First-principles data

Task: estimate the r²SCAN result for Pt6InGa (space group P4/mmm).
Answer: DOS at the Fermi level 0.76 per eV per atom

Q: What does r²SCAN give for MgAgGa3 (space group P2_1/m, no. 11)?
A: The DOS at the Fermi level is 0.26 per eV per atom.

Task: estimate the r²SCAN result for CaAu4Zn2Sn (space group R-3m, no. 166).
Answer: DOS at the Fermi level 0.39 per eV per atom

Q: What does r²SCAN give for CaFeB4 (space group Pbam, no. 55)?
A: The DOS at the Fermi level is 0.019 per eV per atom.

Task: estimate the r²SCAN result for EuFe2Si2 (space group I4/mmm).
Answer: DOS at the Fermi level 0.67 per eV per atom

Q: What does r²SCAN give for Mg3Ga2 (space group P4/mbm)?
A: The DOS at the Fermi level is 0.36 per eV per atom.

Q: What does r²SCAN give for Pd6CuZn3 (space group P2_1/m, no. 11)?
A: The DOS at the Fermi level is 0.20 per eV per atom.

Task: estimate the r²SCAN result for Sr2CoRh2 (space group Immm, no. 71).
Answer: DOS at the Fermi level 0.57 per eV per atom